Calculated properties

[HSE] monoclinic Cd4MgBeS2Se4 (Cm, No. 8): alloy formation enthalpy from the P3m1 parent compounds Cd2BeSSe2 and Cd2MgSSe2 = -1.291 meV atom⁻¹